Simulation summary

CsAgTcF6 (No. 163)
functional: DFT (r2SCAN)
maximum sphere-projected spin moment: 1.74 μ_B

Ba7Ca2Mn3V2O20 (No. 166)
functional: r²SCAN+U
maximum sphere-projected spin moment: 2.56 μ_B